Computed values

Q: What does revPBE give for face-centered cubic Ni?
A: The unit cell volume (4 atoms) is 44.41 Å³.

Task: estimate the vdW-DF-cx result for SrSn₂SbAs (C2/m, no. 12).
Answer: cell volume V 593.6 Å³ and number of formula units Z 4

Q: What does optB88-vdW give for Ag₃Zn (Pm3̄m, no. 221)?
A: The cell volume V is 67.75 Å³ and the number of atoms in the cell is 4.

Q: What does r2SCAN give for ScInN₂ (P3m1, no. 156)?
A: The volume of the unit cell (4 atoms) is 59.73 Å³ and the volume per atom is 14.93 Å³.

Task: estimate the HSE06 result for NbAuAg (Cmme, no. 67).
Answer: unit cell volume (Z = 4) 210.6 Å³

Q: What does BEEF-vdW give for W₂Ge (P3̄m1, no. 164)?
A: The conventional cell volume is 48.89 Å³ and the number of atoms in the cell is 3.

Task: estimate the PBE result for ZrTaSi₂ (Pmmm, no. 47).
Answer: unit cell volume 67.82 Å³, number of atoms in the cell 4 and volume per atom 16.96 Å³

Task: estimate the PBEsol result for ZnPb₂SnS₄ (C2/m, no. 12).
Answer: unit cell volume (16 atoms) 362.4 Å³ and volume per atom 22.65 Å³

Task: estimate the LDA result for MgCdSSe (P3m1, no. 156).
Answer: unit cell volume (12 atoms) 293.9 Å³

Q: What does PBEsol give for cubic SnTiO3 (Pm-3m)?
A: The volume of the conventional unit cell is 59.31 Å³ and the number of formula units Z is 1.

Q: What does r2SCAN+rVV10 give for C₈H₄Br₃N (P2₁/c, no. 14)?
A: The unit cell volume (Z = 4) is 892.2 Å³.

Q: What does r2SCAN give for NbGe₂ (P6₂22, no. 180)?
A: The cell volume (Z = 3) is 145.5 Å³.